Simulation summary

* MgZrIn6 (P4/mmm): DFT (r2SCAN) formation energy relative to the convex hull 59 meV per atom, cohesive energy 2.88 eV per atom, DOS(E_F) 0.43 per eV per atom, bare linear specific-heat coefficient γ_b 8.16 mJ/(mol K²), calculated density 7.26 g/cm3
* BaCu2Si2 (Cmcm): DFT (r2SCAN) formation energy relative to the convex hull 63 meV per atom, cohesive energy 4.12 eV per atom, DOS(E_F) 0.40 per eV per atom, bare linear specific-heat coefficient γ_b 4.70 mJ/(mol K²), calculated density 5.13 g/cm3
* Sr2PtAu3Zn4 (P-4m2): DFT (r2SCAN) formation energy relative to the convex hull 31 meV per atom, cohesive energy 3.13 eV per atom, DOS(E_F) 0.41 per eV per atom, bare linear specific-heat coefficient γ_b 9.8 mJ/(mol K²), calculated density 9.75 g/cm3, formation energy with SOC -0.588 eV per atom
* Zr4GaSn (P4/mcc): DFT (r2SCAN) formation energy relative to the convex hull 46 meV per atom, cohesive energy 5.32 eV per atom, DOS(E_F) 0.79 per eV per atom, bare linear specific-heat coefficient γ_b 11.16 mJ/(mol K²), calculated density 7.07 g/cm3, formation energy with SOC -0.514 eV per atom
* BaRh2 (P63/mmc): DFT (r2SCAN) formation energy relative to the convex hull 61 meV per atom, cohesive energy 4.44 eV per atom, DOS(E_F) 0.98 per eV per atom, bare linear specific-heat coefficient γ_b 6.90 mJ/(mol K²), calculated density 9.38 g/cm3
* Pu2Br2Cl3 (C2/m): r2SCAN+U formation energy relative to the convex hull 14 meV per atom, DOS(E_F) 0.88 per eV per atom, bare linear specific-heat coefficient γ_b 14.56 mJ/(mol K²), calculated density 6.60 g/cm3, N(E_F) with SOC 0.70 per eV per atom
* Sr2CaAu2 (P4/mbm): DFT (r2SCAN) formation energy relative to the convex hull 16 meV per atom, cohesive energy 3.20 eV per atom, DOS(E_F) 0.70 per eV per atom, bare linear specific-heat coefficient γ_b 8.25 mJ/(mol K²), calculated density 6.61 g/cm3, formation energy with SOC -0.704 eV per atom
* Mg2TiAl5 (I4/mmm): DFT (r2SCAN) formation energy relative to the convex hull 58 meV per atom, cohesive energy 3.43 eV per atom, DOS(E_F) 0.37 per eV per atom, bare linear specific-heat coefficient γ_b 7.04 mJ/(mol K²), calculated density 2.83 g/cm3
* Ba8PdO2 (C2/m): r2SCAN+rVV10 formation energy relative to the convex hull 21 meV per atom, cohesive energy 3.67 eV per atom, DOS(E_F) 0.61 per eV per atom, bare linear specific-heat coefficient γ_b 15.7 mJ/(mol K²), calculated density 3.78 g/cm3
* CoPdSe4 (P2/m): r2SCAN+rVV10 formation energy relative to the convex hull 16 meV per atom, cohesive energy 3.70 eV per atom, DOS(E_F) 0.27 per eV per atom, bare linear specific-heat coefficient γ_b 3.78 mJ/(mol K²), calculated density 7.09 g/cm3
* Y4PI5 (C2/m): r2SCAN+rVV10 formation energy relative to the convex hull 6 meV per atom, cohesive energy 4.37 eV per atom, DOS(E_F) 0.28 per eV per atom, bare linear specific-heat coefficient γ_b 6.7 mJ/(mol K²), calculated density 5.27 g/cm3, formation energy with SOC -1.540 eV per atom
* Li3Pa3VSe8 (R-3m): DFT (r2SCAN) formation energy relative to the convex hull 38 meV per atom, cohesive energy 4.72 eV per atom, DOS(E_F) 0.49 per eV per atom, bare linear specific-heat coefficient γ_b 17.2 mJ/(mol K²), calculated density 6.33 g/cm3, formation energy with SOC -1.470 eV per atom
* La6AlTe5 (C2/m): r2SCAN+rVV10 formation energy relative to the convex hull 6 meV per atom, cohesive energy 5.08 eV per atom, DOS(E_F) 0.50 per eV per atom, bare linear specific-heat coefficient γ_b 14.0 mJ/(mol K²), calculated density 6.13 g/cm3, formation energy with SOC -1.602 eV per atom
* Gd2Tl (P63/mmc): DFT (r2SCAN) formation energy relative to the convex hull 0.0 meV per atom, cohesive energy 3.77 eV per atom, DOS(E_F) 0.80 per eV per atom, bare linear specific-heat coefficient γ_b 5.64 mJ/(mol K²), calculated density 9.89 g/cm3, formation energy with SOC -0.433 eV per atom
* SrRhPdSnSb (P4/nmm): DFT (r2SCAN) formation energy relative to the convex hull 8 meV per atom, cohesive energy 4.22 eV per atom, DOS(E_F) 0.44 per eV per atom, bare linear specific-heat coefficient γ_b 5.25 mJ/(mol K²), calculated density 7.94 g/cm3, formation energy with SOC -0.790 eV per atom
* Tl2InNpO6 (Fm-3m): DFT (r2SCAN) formation energy relative to the convex hull 112 meV per atom, cohesive energy 4.67 eV per atom, DOS(E_F) 0.16 per eV per atom, bare linear specific-heat coefficient γ_b 3.7 mJ/(mol K²), calculated density 9.48 g/cm3, formation energy with SOC -1.878 eV per atom